[r2SCAN] TiTa2W2Mo4 [No. 12], (100) slab, 12.8 Å thick film: density of states within about 0.2 eV of the Fermi level = 0.714 states/eV per atom
[HISS] Y3GeTe2 [No. 71], (100) slab, 4.2 Å thick film: density of states within about 0.2 eV of the Fermi level = 0.537 states/eV per atom
[EV93] Y4CoNi3Sn2 [Cm], -1.5% biaxial strain in the (010) plane: density of states within about 0.2 eV of the Fermi level = 0.712 states/eV per atom
[HSE06] Ni2Se3 [R-3]: density of states within about 0.2 eV of the Fermi level = 0.322 states/eV per atom
[LDA] Sn3Ge2C [No. 119], +2% strain along [001], no Poisson relaxation: density of states within about 0.2 eV of the Fermi level = 0.175 states/eV per atom, energy relative to the unstrained cell = 3.022 meV/atom, uniaxial stress, positive in tension = 2.063 GPa
[HSE06] PbSiCSn [No. 25] (remark: doubtful): density of states within about 0.2 eV of the Fermi level = 0.233 states/eV per atom
[PBEsol] TaMn3Ge2C2 [No. 156]: density of states within about 0.2 eV of the Fermi level = 0.603 states/eV per atom, spin polarisation near the Fermi level = -21.56 %, shear modulus (Hill average) = 92.31 GPa, Young's modulus (Hill average) = 240.4 GPa, elastic constant C11 = 301.6 GPa, elastic constant C12 = 135.1 GPa
[r2SCAN] Ta2TiBi [No. 63], cell parameters taken from Hf2TiBi: density of states within about 0.2 eV of the Fermi level = 0.738 states/eV per atom